Computed values

1. ordered inverse spinel MgIn2O4 (#91): DFT (r2SCAN) square root of the per-axis mean-square displacement (MSD) of Mg at 0 K 0.049 angstrom, square root of the per-axis mean-square displacement (MSD) of In at 0 K 0.033 angstrom, square root of the per-axis mean-square displacement (MSD) of O at 0 K 0.053 angstrom
2. AlGaAs2(100) [zincblende (110)]/Si(110) heterostructure, lattice match 2: r²SCAN+rVV10 (remark: not checked against measurements) Ev(AlGaAs2) - Ev(Si) -0.23 eV, Ec(AlGaAs2) - Ec(Si) 0.39 eV
3. Co8Sn (#139): DFT (r2SCAN) (remark: metallic, and in good metals electrons carry most of the heat) PBEsol Wiedemann-Franz electronic thermal conductivity κel at 300 K 120 W m-1 K-1, Pugh's ratio B/G 2.14, longitudinal acoustic velocity 5.65 km/s, S-wave velocity VS 3.03 km/s, mean sound velocity vm 3.38 km/s, characteristic Debye temperature Θ 442 K, lower limit of lattice thermal conductivity 1.3 W m-1 K-1
4. Y5Rh2Sb (#140), 121Sb Mössbauer parameters: DFT (r2SCAN) chemical isomer shift of antimony with respect to InSb 1.62 mm/s, Sb quadrupole coupling constant 0.31 mm/s, electric field gradient (EFG) Vzz at antimony nuclei -0.70 ×10²¹ V/m², EFG asymmetry parameter η at the Sb site 0.00
5. Rh4P4Se3S (R3): hybrid DFT (HSE06) calculated minimum direct band gap 2.243 eV, directionally averaged hole effective mass (harmonic mean) 0.335 m_0
6. In0.5Ga0.5As0.4375P0.5625/AlP on GaAs(001): HSE06+SOC Ec(AlP) - Ec(In0.5Ga0.5As0.4375P0.5625) -0.249 eV, Ev(In0.5Ga0.5As0.4375P0.5625) - Ev(AlP) 0.741 eV, calculated Eg(In0.5Ga0.5As0.4375P0.5625) 1.394 eV, calculated Eg(AlP) 1.886 eV
7. InSbSe (#6), positive charge carriers (holes): r²SCAN+SOC (remark: The undoped crystal's own electrons and holes change the coefficient by 10 μV/K or more up to 10¹⁸ per cm³ at 900 K, and the second set's often at heavier doping and lower temperature too. Those values hang on the gap, and on giving electrons and holes the same relaxation time. r2SCAN usually makes a gap too narrow. HSE06 gives these bands a gap of 1.30 eV) maximum S²σ/τ at 300 K 5.2 ×10¹⁰ W/(m K² s), maximum S²σ/τ at 600 K 14 ×10¹⁰ W/(m K² s), maximum S²σ/τ at 900 K 22 ×10¹⁰ W/(m K² s)
8. ZrFe4Al8 (#139), (100) facet, terminated by Al over Al and 4 Fe: DFT (r2SCAN) work function Φ 4.4 eV
9. Sc8Zr2ZnHg (#139), under uniaxial strain of -1% in the [110] direction: DFT (PBEsol) lowest zone-center optical phonon frequency (negative if imaginary) 60.30 1/cm
10. F-43m GaAs(110) on Fd-3m Ge(110): hybrid DFT (HSE06) Ev(GaAs) - Ev(Ge) -0.58 eV [experimental value: the interface of Ge with GaAs: valence band offset = 0.47 eV (in size, (100) face, GaAs c(2x8) starting surface, Ge grown in As4)]
11. Mg3Pd2Al9 (#71): DFT (r2SCAN) reflectance at 450 nm 74 %, reflectance at 550 nm 69 %, reflectance at 633 nm 69 %, reflectance at 650 nm 69 %
12. BiSbTe3 (P2/m): HSE06 with spin-orbit coupling calculated energy gap 0.1 eV